Computed values

formula  symmetry  method  net magnetic moment [μB per formula unit]
Ca3Au4  Immm, #71  DFT-PBE  0.00
Pd3Cu2Au4Sn  Pmmm  r2SCAN+rVV10  0.00
Tl3Ge2F11  Immm, #71  DFT-r2SCAN  0.00
LiNi2IO6  R3  DFT-HSE06  0.00